Computed values

WNb2HfC3 (R3m, No. 160), 3 GPa; r2SCAN meta-GGA; volume strain εV: -1.070 %
ordered Zr0.5Ti0.5NiGe2 (P4mm, No. 99), 15 GPa; r2SCAN meta-GGA; volume strain εV: -8.959 %
ordered Cd0.75Zn0.25S0.75Te0.25 (P3m1, No. 156), 2 GPa; HSE06 hybrid DFT; volume strain εV: -3.455 %
Sn3SeTe2 (I4/mmm, No. 139), 2 GPa; r2SCAN meta-GGA; volume strain εV: -3.851 %
SnPb4S3Se2 (I4/mmm, No. 139), 1 GPa; r2SCAN meta-GGA; volume strain εV: -1.744 %